Calculated properties

When Mg on Tb's site in Tb3Cu3Sb4 (I-43d) is calculated with hybrid DFT (HSE06) (remark: 4f levels left out), the transition level above valence band (0/-1) is 0.01 eV and the transition level below conduction band (0/-1) is 0.56 eV. When the P(O) defect in O0.6La0.2Al0.2 glass (averaged over sites) is calculated with hybrid DFT (HSE06) (remark: this method failed its lab check; a learned potential made the glass), the transition level above valence band (+1/0) is 3.54 eV, the transition level below conduction band (+1/0) is 1.73 eV, the transition level above valence band (0/-1) is 2.54 eV, the transition level below conduction band (0/-1) is 2.72 eV, the transition level above valence band (+1/-1) is 3.04 eV and the transition level below conduction band (+1/-1) is 2.22 eV. We ran hybrid DFT (HSE06) on the O(i) defect in BaSr4Au2O8 (I4/mmm, no. 139) (remark: further charges may be stable) and found that its transition level above valence band (0/-1) is 0.73 eV, its transition level below conduction band (0/-1) is 2.29 eV, its transition level above valence band (-1/-2) is 1.72 eV and its transition level below conduction band (-1/-2) is 1.30 eV. We ran r2SCAN+rVV10 with HSE06 band edges on the S(In) defect in BiIn3S4 (Cc, no. 9) (site at 0.03 0.39 0.78, multiplicity 4, Wyckoff letter a) (remark: further charges may be stable) and found that its transition level above valence band (+3/+1) is 0.41 eV and its transition level below conduction band (+3/+1) is 0.80 eV. When interstitial Ti in Ruddlesden-Popper Sr2TiO4 (I4/mmm) is calculated with r2SCAN with HSE06 band edges (remark: further charges may be stable), the transition level above valence band (+4/+3) is 3.46 eV and the transition level below conduction band (+4/+3) is 0.06 eV. We ran hybrid DFT (HSE06) on the Vac(W) defect in high-temperature La2WO6 and found that its transition level above valence band (-4/-6) is 3.05 eV and its transition level below conduction band (-4/-6) is 1.29 eV. When the Zr(Zn) defect in ZnTe (F-43m, no. 216) is calculated with DD-RSH-CAM, the transition level above valence band (+2/+1) is 0.84 eV, the transition level below conduction band (+2/+1) is 1.97 eV, the transition level above valence band (+1/0) is 1.60 eV and the transition level below conduction band (+1/0) is 1.20 eV. We ran hybrid DFT (HSE06) on the Vac(Ge) defect in Cd2SnGeP4 (I-4, no. 82) (remark: further charges may be stable) and found that its transition level above valence band (+2/0) is 0.32 eV and its transition level below conduction band (+2/0) is 1.08 eV.